Simulation summary

rhombohedral V₂GaN (R3̄m); r2SCAN; states at the Fermi level per eV per atom of its element (V 3d) 1.06; states at the Fermi level per eV per atom of its element (Ga 4s) 0.045; states at the Fermi level per eV per atom of its element (Ga 4p) 0.16; states at the Fermi level per eV per atom of its element (N 2p) 0.079
cubic ScUF₆ (Fm3̄m); HSE06; sizes of the largest moments within atomic spheres (U) 2.50 μB
melt-quenched amorphous Y₂₆.₂Sc₈.₇Zr₃.₇Hf₂.₉O₄₃.₈N₁₄.₆; r2SCAN+rVV10 (remark: a learned potential made the glass; this method failed its lab check; its conductivities tend to be low); Allen-Feldman thermal conductivity at 300 K 0.906 W/(m K); thermal diffusivity at 300 K 0.396 mm²/s
orthorhombic Sr₂Pb₂CuFeO₆ (Pmc2₁); r2SCAN+U shifted to the HSE06 gap; computed onset above band gap 0.90 eV; onset of direct absorption at 10 per μm 3.49 eV; direct absorption at 589 nm 0.00 per μm; efficiency of an ideal solar cell 0.5 μm thick by direct absorption 3.1 %
Sc2RuRh (Fm-3m); r2SCAN; permittivity at 633 nm (ε1) -3.0; permittivity at 633 nm (ε2) 11
PtN2S2 (C2/m), O on N's site; HSE06; transition level above valence band (+1/0) 0.39 eV; transition level below conduction band (+1/0) 2.28 eV
Tl2BiGaI6 (R3); r2SCAN+rVV10; energy above hull 86 meV/atom; cohesive energy 2.42 eV/atom; density 5.63 g/cm³; formation energy with spin-orbit coupling -0.454 eV/atom
triclinic C₇H₉NO₂S (P1), external pressure of 3 GPa; r2SCAN+D3(BJ) (remark: doubtful: the cell isn't fully relaxed); hole mass (harmonic mean over directions) 2.380 m_e
chalcopyrite CuGaS₂, temperature: 300, mass of: S, mass: 127.6; Boltzmann equation in the hybrid HSE06, with S's mass set to 127.6; share of the lattice thermal conductivity that is tunnelling between modes at 300 K by the Boltzmann equation in HSE06, with one element's mass changed 1.39 %; share of the heat-carrying phonons' scattering that is by four-phonon collisions at 300 K by the Boltzmann equation in HSE06, with one element's mass changed 15.7 %; free path beyond which half of the heat is carried at 300 K by the Boltzmann equation in HSE06, with one element's mass changed 123.9 nm; lattice thermal conductivity along a at 300 K by the Boltzmann equation in HSE06, with one element's mass changed 9.24 W/(m K); lattice thermal conductivity along b at 300 K by the Boltzmann equation in HSE06, with one element's mass changed 9.24 W/(m K); lattice thermal conductivity along c at 300 K by the Boltzmann equation in HSE06, with one element's mass changed 10.43 W/(m K)
tetragonal CuZn₂AlTe₄ (I4̄2m), evaluated at temperature T = 300 K; r2SCAN+rVV10; median free path (heat carriers) 220 nm; median speed (heat carriers) 2.0 km/s; median lifetime (heat carriers) 110 ps
monoclinic ordered AgIn₀.₅Ga₀.₅TeSe (C2); r2SCAN; net magnetic moment 0.00 μB/atom
trigonal Mg₃Pd₂Zn₂Ga₄ (P3̄m1); r2SCAN; states at the Fermi level per eV per atom of its element (Pd 4d) 0.18; states at the Fermi level per eV per atom of its element (Zn 3d) 0.012; states at the Fermi level per eV per atom of its element (Ga 4s) 0.072; states at the Fermi level per eV per atom of its element (Ga 4p) 0.50
VMoGaC (P63mc); r2SCAN; states at the Fermi level 0.43 per eV per atom
tetragonal Ba₂NiCuN (P4/mmm); r2SCAN; field gradient Vzz (Ba) -26.4 ×10²¹ V/m²; field gradient's asymmetry (Ba) 0.51; quadrupole coupling size (Ba) 150 MHz; highest NQR line (Ba) 78.3 MHz; field gradient Vzz (Ni) -2.80 ×10²¹ V/m²; field gradient's asymmetry (Ni) 0.00
rhombohedral PdAu₂Zn₂ (R3̄m); r2SCAN (remark: metallic, and in good metals electrons carry most of the heat); electronic thermal conductivity by Wiedemann Franz at 300 K 81 W/(m K); bulk over shear modulus 4.33; longitudinal sound speed 3.69 km/s; transverse sound speed 1.55 km/s; mean sound speed 1.75 km/s; Debye temperature 209 K; minimum lattice thermal conductivity 0.61 W/(m K)
monoclinic Sc₆GaTe₃S₂ (C2/m); r2SCAN; formation energy -1.47 eV/atom